First-principles data

crystal  space group  theory  result
Y4Fe3Al16  P4/mmm  DFT-r2SCAN  Fermi-level DOS projected onto Y 4d orbitals (per eV per Y atom) 0.33; Fermi-level DOS projected onto Fe 3d orbitals (per eV per Fe atom) 0.82; Fermi-level DOS projected onto Al 3p orbitals (per eV per Al atom) 0.18
LiZr2Cd5  I4/mmm  DFT-r2SCAN  Fermi-level DOS projected onto Zr 4d orbitals (per eV per Zr atom) 1.31; Fermi-level DOS projected onto Cd 4d orbitals (per eV per Cd atom) 0.011